Simulation summary

Ni6OF11 [Cm] by r2SCAN+U -> elastic constant C11 209 GPa, elastic constant C12 59.5 GPa, elastic constant C13 113 GPa, elastic constant C22 232 GPa, elastic constant C23 63.6 GPa, elastic constant C33 207 GPa
SrCaZnAs2 [Cmc2_1] by BEEF-vdW -> V/N 26 Å3/atom